Simulation summary

r2SCAN+rVV10 run on ε-NiIn (P6/mmm) finished: unit cell volume (Z = 3) = 100.8 Å³, volume per atom = 16.80 Å³
SG4 run on PdCo2AsTe (P21/m) finished: unit cell volume = 158.7 Å³, number of atoms in the cell = 10
r2SCAN meta-GGA run on NaLaMgH6 (P3) finished: unit cell volume = 99.72 Å³, number of formula units Z = 1, volume per atom = 11.08 Å³
DFT (PBEsol) run on SrGeS2 (P4/mmm) finished: unit cell volume (4 atoms) = 93.13 Å³
PET-OMat-S (machine-learned potential) run on HfPd2Cu (I4/mmm) finished: unit cell volume = 124.2 Å³, number of atoms in the cell = 8
r2SCAN+U run on K2MnSiO5 (P2_1) finished: unit cell volume = 245.5 Å³, number of atoms in the cell = 18, volume per atom = 13.64 Å³
DFT (PBE) run on Lu2TaNbO8 (P2) finished: unit cell volume = 146.9 Å³, number of formula units Z = 1
r2SCAN meta-GGA run on IrSi3As3 (Cm) finished: unit cell volume (14 atoms) = 259.7 Å³, volume per atom = 18.55 Å³
DFT (PBEsol) run on CsRbBr2 (P4/mmm) finished: unit cell volume (4 atoms) = 144.4 Å³, volume per atom = 36.10 Å³
MS-B86bl run on TaAl (P6_3/mmc) finished: unit cell volume (4 atoms) = 68.13 Å³
PET-OMat-S+D3(BJ) (machine-learned potential) run on CO2 (Pa-3) finished: unit cell volume = 183.6 Å³, number of formula units Z = 4, volume per atom = 15.30 Å³
r2SCAN meta-GGA run on RhBi3 (Pnma) finished: unit cell volume (Z = 4) = 443.7 Å³